DFT results

Q: What does hybrid DFT (HSE06) give for Li at the Zn position (Li(Zn)) in Sr-Zn-In compound Sr2ZnIn2 (space group C2/m, monoclinic) (1 in 6) (remark: doubtful: it includes the strain energy of another functional's geometry)?
A: The substitution energy E_sub is 0.22 eV.

Q: What does WC give for Cs2TeN2 (space group R-3m)?
A: The hole effective mass (harmonic mean over directions) is 1.407 m_0.

Q: What does r2SCAN+rVV10 give for amorphous SiO2/Bi2O3-doped TiO2 (7.3 mol% SiO2 and 4.2 mol% Bi2O3) (remark: a learned potential made the glass)?
A: The phonon heat capacity Cv(100 K) in the harmonic approximation is 0.218 J/(g K), the phonon heat capacity Cv(150 K) in the harmonic approximation is 0.349 J/(g K), the phonon heat capacity Cv(200 K) in the harmonic approximation is 0.453 J/(g K), the phonon heat capacity Cv(250 K) in the harmonic approximation is 0.532 J/(g K), the phonon heat capacity Cv(300 K) in the harmonic approximation is 0.591 J/(g K) and the phonon heat capacity Cv(400 K) in the harmonic approximation is 0.669 J/(g K).

Task: estimate the r2SCAN+U result for double perovskite Sr2FeWO6.
Answer: stiffness coefficient c44 62.4 GPa, stiffness coefficient c55 55.4 GPa, stiffness coefficient c66 46.9 GPa, stiffness coefficient c15 -17.0 GPa, stiffness coefficient c25 -2.1 GPa and stiffness coefficient c35 9.4 GPa

Q: What does DFT (r2SCAN) give for the zirconium iron phosphide ZrFe2P2 (space group I4/mmm, tetragonal)?
A: The imaginary dielectric function ε2 (interband only) at 0.5 eV is 39, the imaginary dielectric function ε2 (interband only) at 0.75 eV is 42, the imaginary dielectric function ε2 (interband only) at 1 eV is 33, the imaginary dielectric function ε2 (interband only) at 1.25 eV is 25, the imaginary dielectric function ε2 (interband only) at 1.5 eV is 19 and the imaginary dielectric function ε2 (interband only) at 2 eV is 14.

Task: estimate the hybrid DFT (HSE06) result for the barium calcium telluride BaCaTe2 (space group R-3m, rhombohedral).
Answer: calculated Eg^dir 2.94 eV, calculated electronic band gap Eg with SOC included 1.88 eV and calculated smallest direct gap including spin–orbit coupling (SOC) 2.73 eV

Q: What does DFT (r2SCAN) give for the strontium platinum silver germanide Sr2Pt4AgGe3 (space group P-4m2, tetragonal)?
A: The number of 5d electrons per platinum atom in filled states is 9.1, the normalized first moment of the occupied Pt 5d projected density of states about EF is -3.47 eV, the number of 4d electrons per silver atom in filled states is 9.8, the normalized first moment of the occupied Ag 4d projected density of states about EF is -4.87 eV, the number of 4s electrons per germanium atom in filled states is 1.6 and the normalized first moment of the occupied Ge 4s projected density of states about EF is -9.06 eV.

Q: What does r2SCAN shifted to the HSE06 gap + spin-orbit coupling give for Sn5TeSe4 (space group I4, tetragonal)?
A: The calculated blueshift of the absorption onset from the bandgap is 0.04 eV, the E_onset (direct absorption, α = 10/μm) is 0.78 eV, the direct optical absorption coefficient α at λ = 589 nm is 82 per μm and the limiting efficiency of a 0.5-micrometre-thick solar cell based on the direct absorption spectrum is 7.8 %.

Q: What does r2SCAN+rVV10 give for MoC(10-11) deposited on TiGa3(001)?
A: The work of separation W_sep is 4.04 J m-2, the shortest nearest-neighbor distance across the interface is 2.18 Å and the junction contact potential is -0.33 eV.

Q: What does r2SCAN+rVV10 give for SrAlBi (space group Pnma)?
A: The number of 3p electrons per aluminum atom in filled states is 2.2, the number of 6s electrons per bismuth atom in filled states is 1.7, the normalized first moment of the occupied Bi 6s projected density of states about EF is -11.18 eV, the number of 6p electrons per bismuth atom in filled states is 4.3 and the normalized first moment of the occupied Bi 6p projected density of states about EF is -2.36 eV.

Q: What does G0W0 with spin-orbit coupling give for the calcium rhodium oxide CaRh2O4 (space group Pnma, orthorhombic)?
A: The calculated energy band gap is 2.28 eV.

Task: estimate the DFT (r2SCAN) result for the Pu-Pd-Au compound PuPd6Au (space group P4/mmm, tetragonal).
Answer: number of 5d electrons per gold atom in filled states 9.7 and normalized first moment of the occupied Au 5d projected density of states about EF -4.03 eV